First-principles data

r²SCAN+rVV10 run on cubic CaY₇Bi₂Se₆ (Fm3̄m) finished: contrast of the reflectance between polarisations at 555 nm = 0 points